First-principles data

Within r²SCAN, Au2Zn2Bi (I4/mmm) is found to have an unscreened free-electron (Drude) plasma energy of 6.88 eV, a minimum unscreened plasma energy over polarizations of 5.41 eV, an energy of the lowest-lying plasmon of 11.75 eV, a plasmonic FOM (−Re ε/Im ε) at 633 nm of 0.67, a solar absorptance of an opaque sample of 26 % and a VLT (10 nm film) of 18 %. Zr2NiZn16 (R3m) was studied in r²SCAN, where its unscreened free-electron (Drude) plasma energy equals 3.70 eV, its energy of the lowest-lying plasmon equals 13.49 eV, its solar absorptance of an opaque sample equals 42 %, its VLT (10 nm film) equals 23 %, its width of the hyperbolic region equals 0.00 eV and its mean ε2 over 800–2500 nm (interband only, no Drude term) equals 41. Nb3VC2As2 (P3m1) was studied in r²SCAN, where its unscreened free-electron (Drude) plasma energy equals 4.53 eV, its minimum unscreened plasma energy over polarizations equals 4.35 eV, its energy of the lowest-lying plasmon equals 21.57 eV, its solar absorptance of an opaque sample equals 43 %, its VLT (10 nm film) equals 24 % and its width of the hyperbolic region equals 0.00 eV. Within r²SCAN, Ca4PtAg (P4/mmm) is found to have an unscreened free-electron (Drude) plasma energy of 3.51 eV, a minimum unscreened plasma energy over polarizations of 3.46 eV, an energy of the lowest-lying plasmon of 3.22 eV, a width of the transparency window above the plasmon of 0.00 eV, a plasmonic FOM (−Re ε/Im ε) at 633 nm of 1.0 and a solar absorptance of an opaque sample of 35 %. Within r²SCAN, Y3Ir3In2Sn (Amm2) is found to have an unscreened free-electron (Drude) plasma energy of 3.24 eV, a minimum unscreened plasma energy over polarizations of 2.44 eV, an energy of the lowest-lying plasmon of 14.33 eV, a solar absorptance of an opaque sample of 44 %, a VLT (10 nm film) of 31 % and a width of the hyperbolic region of 0.00 eV. Mg3Zr (P4/nmm) was studied in r²SCAN, where its unscreened free-electron (Drude) plasma energy equals 4.94 eV, its minimum unscreened plasma energy over polarizations equals 3.66 eV, its energy of the lowest-lying plasmon equals 12.09 eV, its plasmonic FOM (−Re ε/Im ε) at 633 nm equals 1.2, its solar absorptance of an opaque sample equals 22 % and its VLT (10 nm film) equals 20 %. SrYSi3 (Cmcm) was studied in r²SCAN, where its unscreened free-electron (Drude) plasma energy equals 3.92 eV, its minimum unscreened plasma energy over polarizations equals 2.41 eV, its energy of the lowest-lying plasmon equals 13.78 eV, its plasmonic FOM (−Re ε/Im ε) at 633 nm equals 0.37, its solar absorptance of an opaque sample equals 41 % and its VLT (10 nm film) equals 36 %. Zr4RhBi2 (I4/mcm) was studied in r²SCAN, where its unscreened free-electron (Drude) plasma energy equals 2.03 eV, its minimum unscreened plasma energy over polarizations equals 1.54 eV, its energy of the lowest-lying plasmon equals 15.42 eV, its solar absorptance of an opaque sample equals 48 %, its VLT (10 nm film) equals 27 % and its width of the hyperbolic region equals 0.00 eV.